Formula	Symmetry	Case	Method	Result
PtSe	R3̄m	-	RPA@r2SCAN	E_f -0.25 eV per atom
carbon (C)	Fd3̄m	Si_C–Cᵢ	HSE06	(+1/0) donor level above the valence band 0.94 eV; (+1/0) donor level below the conduction band 4.36 eV; (0/-2) transition level above the valence band 3.84 eV; (0/-2) transition level below the conduction band 1.46 eV
YScS₃	Pnma	(100) slab, terminated by 2 S over Y, from the bulk band edges	HSE06	valence band maximum below the vacuum level 6.41 eV
KAs₄O₆Br	P6/mmm	at 300 K	r2SCAN+rVV10	lattice thermal conductivity κ_L in the a direction 5.0 W/m-K; κ_lat (b axis) 5.0 W/m-K; lattice part of the thermal conductivity along c 0.65 W/m-K